First-principles data

Cr-Cu-Al compound CrCuAl (space group I4mm) | WC (remark: not the ground state; doubtful) | volume of the conventional unit cell: 73.59 Å³ | number of atoms in the cell: 6 | volume per atom: 12.26 Å³
Rh-Cu-Al compound RhCu<sub>3</sub>Al<sub>3</sub> (space group R3m) | PBEsol | volume of the conventional unit cell (hexagonal axes): 277.9 Å³ | number of formula units Z: 3
Mn-Fe-Ni compound MnFe<sub>5</sub>Ni<sub>2</sub> (space group P4/mmm) | PBEsol | volume of the conventional unit cell (Z = 2): 175.5 Å³ | volume per atom: 10.97 Å³
low-pressure Mg<sub>3</sub>BN<sub>3</sub> | HSE06 | volume of the conventional unit cell: 173.0 Å³ | number of atoms in the cell: 14
α-SnS (space group Pnma) | PET-OMAD-S (machine-learned potential) (remark: doubtful: it relaxed to a cell whose proportions differ from the given one's by over 8%) | volume of the conventional unit cell: 185.6 Å³ | number of formula units Z: 4
Sc4PAsBi2 (space group P2/m) | MACE-MPA-0 (machine-learned potential) | volume of the conventional unit cell: 184.6 Å³ | number of formula units Z: 1 | volume per atom: 23.07 Å³
hexagonal close-packed Sm | PET-OMat-S (machine-learned potential) | volume of the conventional unit cell: 68.53 Å³ | number of atoms in the cell: 2
fcc Sr | LDA | volume of the conventional unit cell (4 atoms): 183.2 Å³